According to DFT (r2SCAN), Pb2Ge7Si (space group Imm2) has a unit-cell volume (20 atoms) of 515.3 Å³.
According to MACE-MPA-0 (machine-learned potential), Sn2TiSiO8 (space group Pm) has a unit cell volume of 130.8 Å³ and a number of formula units Z of 1.
At the r2SCAN+rVV10 level, hexagonal TaMoTe<sub>2</sub> (space group P-6, no. 174) shows a conventional cell volume (12 atoms) of 332.8 Å³ and a volume per atom of 27.73 Å³.
At the PET-OMat-S (machine-learned potential) level, monoclinic VPdAg (space group C2/c, no. 15) shows a cell volume V of 182.3 Å³ and a number of atoms in the cell of 12.
According to DFT (PBE), Co2GaSn (space group P4/mmm) has a cell volume (4 atoms) of 55.59 Å³.
According to revPBE0, half-Heusler TiPdGe has a volume of the unit cell (12 atoms) of 207.9 Å³.
According to r2SCAN+rVV10, tetragonal PdTl<sub>4</sub>I<sub>2</sub> (space group I4/mmm, no. 139) has a volume of the conventional unit cell of 499.0 Å³ and a number of formula units Z of 2.
At the DFT (PBEsol) level, cubic AlB<sub>3</sub>P<sub>4</sub> (space group P-43m, no. 215) shows a unit cell volume of 109.5 Å³ and a number of atoms in the cell of 8.
According to DFT (PBEsol), monoclinic CdPbC<sub>4</sub>N<sub>4</sub>S<sub>4</sub> (space group C2, no. 5) has a cell volume of 557.5 Å³, a number of atoms in the cell of 28 and a volume per atom of 19.91 Å³.
According to r2SCAN+D3(BJ), monoclinic W<sub>2</sub>S<sub>3</sub>Se (space group Cm, no. 8) has a unit cell volume of 223.6 Å³, a number of formula units Z of 2 and a volume per atom of 18.64 Å³.
According to r2SCAN+rVV10, tetragonal CaCuN (space group P4/mmm, no. 123) has a cell volume (Z = 1) of 45.39 Å³.
At the SevenNet-0 (machine-learned potential) level, trigonal InGaPSb (space group P3m1, no. 156) shows a volume of the unit cell (4 atoms) of 112.4 Å³ and a volume per atom of 28.10 Å³.
At the DFT (r2SCAN) level, Mo2Ir3Au3 (space group Pmmn) shows a unit-cell volume (Z = 2) of 251.9 Å³.
At the DFT (PBEsol) level, trigonal In<sub>3</sub>PAsSb (space group P3m1, no. 156) shows a unit cell volume (Z = 2) of 351.3 Å³ and a volume per atom of 29.27 Å³.
According to DFT (r2SCAN), Zn2P (space group Fm-3m) has a volume of the conventional unit cell (Z = 4) of 205.7 Å³.
According to r2SCAN+rVV10, K2TbPuTe4 (space group P2/m) has a unit cell volume of 286.5 Å³, a number of formula units Z of 1 and a volume per atom of 35.81 Å³.